formula; symmetry; theory; result
CsP4H7; P1; DFT-r2SCAN; distance to the next valence band 1.29 eV
In₂MnSe₃S; P1, no. 1; r2SCAN+rVV10; "mean phonon frequency (Mn) 162 cm-1; mean phonon frequency (In) 124 cm-1; mean phonon frequency (Se) 143 cm-1; mean phonon frequency (S) 238 cm-1"